Formula, Space group, System, Theory, Result
SnSTe, I212121, -1% uniaxial strain along [100], r2SCAN meta-GGA, "computed direct gap Eg,dir 1.237 eV"
Fe₆HfMoTa, I4₁md, "double counting: fixed, bands: pbesol, kelvin: 600", PBEsol+DMFT at 600 K with a fixed double counting, share of the density of states projected onto magnetic ions at the poorer gap edge in dynamical mean-field theory (0 if there is no gap or a wide band sets it) 0.00 %